compound & space group & system & functional & remark & result \\
\hline
CoNi3F4Br4 & No. 8 & - & rVV10 & not the ground state & highest Gamma-point phonon wavenumber of the calculated cell 353.8 1/cm; largest single-site spin moment (m_max) 2.522 Bohr magnetons; ΔH_mix relative to CoFBr (P21/m) and NiFBr (P21/m) 3.653 meV/atom \\
Gd3TiO & No. 115 & in the unit cell of Gd3ZrO & r2SCAN meta-GGA & doubtful & highest Gamma-point phonon wavenumber of the calculated cell 349.6 1/cm \\
Cu2InBS4 & I-4 & - & r2SCAN meta-GGA & - & highest Gamma-point phonon wavenumber of the calculated cell 584.1 1/cm; ΔH_mix relative to CuInS2 (I-42d) and CuBS2 (I-42d) 26.84 meV/atom \\
Sr2GeO4 & I4/mmm & - & r2SCAN meta-GGA & - & highest Gamma-point phonon wavenumber of the calculated cell 756.6 1/cm \\
Ca6SeTe2S3 & No. 5 & - & HSE06 hybrid DFT & - & highest Gamma-point phonon wavenumber of the calculated cell 260.8 1/cm; ΔH_mix relative to Ca6SeTe5 (C2/m) and Ca6SeS5 (C2/m) 47.38 meV/atom \\
ordered Ga0.75Al0.25Sb & No. 38 & - & DFT (PBEsol) & - & highest Gamma-point phonon wavenumber of the calculated cell 319.9 1/cm \\